Simulation summary

1. NiCu₂ intermetallic [P3̄m1, No. 164]: SG4 unit-cell volume (3 atoms) 32.94 Å³
2. C4H6O6Zn [P21/c]: r2SCAN+rVV10 unit-cell volume (Z = 2) 295.5 Å³
3. GeCl4 [P21/c]: r2SCAN+rVV10 unit-cell volume (Z = 4) 562.6 Å³
4. trilithium bismuthide [P6₃/mmc, No. 194]: PBEsol unit-cell volume (Z = 2) 164.2 Å³
5. GeSi₃C₆ [Cm, No. 8]: HSE06 unit-cell volume 193.0 Å³, number of formula units Z 2, volume per atom 9.652 Å³
6. TcFe3Si8 [P4/mmm]: r2SCAN unit-cell volume (12 atoms) 157.0 Å³
7. CuAg [P-6m2]: EAM (force field) unit-cell volume 29.84 Å³, number of atoms in the cell 2, volume per atom 14.92 Å³
8. Cd2ZnHg3S5Te [P1]: PBEsol unit-cell volume (12 atoms) 305.4 Å³
9. Sr₇BaSi₄Se₆ [P2₁/m, No. 11]: r2SCAN unit-cell volume 1096 Å³, number of atoms in the cell 36
10. Pb₂SBr₂ [R3̄m, No. 166]: LDA unit-cell volume (hexagonal axes) 440.8 Å³, number of atoms in the cell 15, volume per atom 29.39 Å³
11. ScCuGe (scandium copper germanide) [P6̄2m, No. 189]: PBEsol unit-cell volume 141.4 Å³, number of atoms in the cell 9
12. Sn₂SiGeO₈ [I4̄m2, No. 119]: HISS unit-cell volume 257.1 Å³, number of atoms in the cell 24
13. rhodium ditelluride [Pnnm, No. 58]: PBEsol unit-cell volume (Z = 2) 142.2 Å³
14. Li₃Rh₂Ge (lithium rhodium germanide) [P3̄m1, No. 164]: r2SCAN unit-cell volume (Z = 1) 79.38 Å³, volume per atom 13.23 Å³
15. HfZrFeIr intermetallic [F4̄3m, No. 216]: r2SCAN unit-cell volume 271.5 Å³, number of atoms in the cell 16, volume per atom 16.97 Å³
16. YPt2Ge2 [C2/m]: r2SCAN unit-cell volume 186.2 Å³, number of atoms in the cell 10
17. MnFe₃ intermetallic [R3̄m, No. 166]: PET-OMat-S (machine-learned potential) unit-cell volume (hexagonal axes, Z = 3) 134.2 Å³, volume per atom 11.19 Å³
18. B₂AsP [R3m, No. 160]: r2SCAN unit-cell volume (hexagonal axes) 303.9 Å³, number of atoms in the cell 24, volume per atom 12.66 Å³
19. magnesium ditelluride [Pbca, No. 61]: r2SCAN+rVV10 unit-cell volume (24 atoms) 710.9 Å³
20. chalcopyrite cadmium tin diarsenide: PET-OMAD-S (machine-learned potential) unit-cell volume 448.0 Å³, number of atoms in the cell 16
21. Al₂GeSiO₇ [Cm, No. 8]: SevenNet-l3i5 (machine-learned potential) unit-cell volume 236.4 Å³, number of atoms in the cell 22
22. LaPdPtSi2 [P4/nmm]: r2SCAN unit-cell volume (Z = 2) 183.2 Å³, volume per atom 18.32 Å³
23. CaOF [C2/m, No. 12]: LDA unit-cell volume (Z = 4) 147.5 Å³, volume per atom 12.29 Å³
24. Ag₈Te (silver telluride) [P4/nmm, No. 129]: r2SCAN+rVV10 unit-cell volume (Z = 2) 344.9 Å³
25. IrRuNi₄Al₆ intermetallic [I4mm, No. 107]: PET-OMat-S (machine-learned potential) unit-cell volume 303.3 Å³, number of atoms in the cell 24, volume per atom 12.64 Å³
26. A15 V3Sn [Pm-3n]: PBEsol unit-cell volume (Z = 2) 117.7 Å³
27. Zr3ON [R-3]: r2SCAN unit-cell volume (hexagonal axes, 30 atoms) 432.6 Å³
28. NiRuGeSi [Pmn2₁, No. 31]: MACE-MPA-0 (machine-learned potential) unit-cell volume (Z = 2) 110.1 Å³
29. Cd₈Se₄TeS₃ [R3m, No. 160]: Stillinger-Weber (force field) unit-cell volume (hexagonal axes) 1311 Å³, number of atoms in the cell 48
30. Sc3CuSi2 [Pnma]: r2SCAN unit-cell volume (Z = 4) 441.4 Å³, volume per atom 18.39 Å³
31. Li₅AlCl₈ (lithium aluminum chloride) [Cmmm, No. 65]: r2SCAN+rVV10 unit-cell volume (28 atoms) 516.3 Å³, volume per atom 18.44 Å³
32. cubic perovskite NbBaO₃ [Pm3̄m, No. 221]: r2SCAN unit-cell volume (Z = 1) 68.95 Å³, volume per atom 13.79 Å³